{"compound": "ZnGeAsP(001)", "space_group": "Cc", "system": "half a layer of AsP termination above ZnGe", "method": "r2SCAN meta-GGA", "mean surface energy γ [J/m2]": 0.91, "offset of the empty surface band minimum below the bulk CBM [eV]": 0.52, "tensile surface stress averaged over both faces and all in-plane directions [N/m]": 1.1}
{"compound": "Hf3Cu4Si2(10-10)", "space_group": "P-62m", "system": "Cu termination above Si and, on the other side, HfCu2 termination above Cu", "method": "r2SCAN meta-GGA", "mean surface energy γ [J/m2]": 2.28, "tensile surface stress averaged over both faces and all in-plane directions [N/m]": 1.7}
{"compound": "Co2AuGe4(10-14)", "space_group": "R-3m", "system": "Ge termination above CoGe and, on the other side, Au termination above Ge", "method": "r2SCAN meta-GGA", "mean surface energy γ [J/m2]": 1.12, "tensile surface stress averaged over both faces and all in-plane directions [N/m]": 0.2}
{"compound": "SmRhSi3(001)", "space_group": "I4mm", "system": "Sm termination above Si and, on the other side, Rh termination above 2 Si", "method": "r2SCAN meta-GGA", "mean surface energy γ [J/m2]": 1.75, "tensile surface stress averaged over both faces and all in-plane directions [N/m]": 0.9}
{"compound": "SrPtSb(10-10)", "space_group": "P-6m2", "system": "half a layer of Sr termination above Pt and, on the other side, half a layer of Sr termination above Sb", "method": "r2SCAN+rVV10", "mean surface energy γ [J/m2]": 1.22, "tensile surface stress averaged over both faces and all in-plane directions [N/m]": 0.0}
{"compound": "LaPd4In2", "space_group": "I4/mmm", "system": "(001) surface, ending in 2 In over LaPd4 and, on the other side, ending in LaPd4 over 2 In", "method": "r2SCAN meta-GGA", "mean surface energy γ [J/m2]": 1.18, "tensile surface stress averaged over both faces and all in-plane directions [N/m]": 0.6}
{"compound": "μ-Nb7Co6(10-11)", "system": "Nb termination above Co and, on the other side, Nb termination above 2 Co", "method": "r2SCAN meta-GGA", "mean surface energy γ [J/m2]": 2.70, "tensile surface stress averaged over both faces and all in-plane directions [N/m]": 2.4}
{"compound": "BaV13O18(2-32)", "space_group": "P1", "system": "BaV13O18 termination above BaV13O18", "method": "r2SCAN+U", "mean surface energy γ [J/m2]": 1.21, "tensile surface stress averaged over both faces and all in-plane directions [N/m]": 1.8}
{"compound": "SrAl2Si2(10-10)", "space_group": "P-3m1", "system": "Sr termination above AlSi and, on the other side, AlSi termination above AlSi", "method": "r2SCAN meta-GGA", "mean surface energy γ [J/m2]": 1.12, "tensile surface stress averaged over both faces and all in-plane directions [N/m]": 0.6}
{"compound": "Co2Si3(102)", "space_group": "P-4c2", "system": "Si termination above Si and Si and, on the other side, Si termination above Si and Co2Si", "method": "r2SCAN meta-GGA", "mean surface energy γ [J/m2]": 1.19, "tensile surface stress averaged over both faces and all in-plane directions [N/m]": 3.0}
{"compound": "kesterite-type Cu2ZnSnSe4(101)", "system": "Se termination above Zn and, on the other side, Cu termination above Se and Cu", "method": "r2SCAN meta-GGA", "mean surface energy γ [J/m2]": 0.42, "tensile surface stress averaged over both faces and all in-plane directions [N/m]": 0.0}
{"compound": "Mo15S19", "space_group": "P63/m", "system": "(10-11) surface, ending in half a plane of S over S, Mo, 2 S (out of 3 S), S, 2 S (out of 3 S), 2 Mo, 2 S, 2 Mo, S, MoS2 (out of MoS3) and 3 Mo and, on the other side, ending in S (out of MoS3) over S (out of 3 S), Mo, S (out of 3 S), Mo, Mo, half a plane of S and 2 S", "method": "r2SCAN meta-GGA", "mean surface energy γ [J/m2]": 0.45, "tensile surface stress averaged over both faces and all in-plane directions [N/m]": 0.0}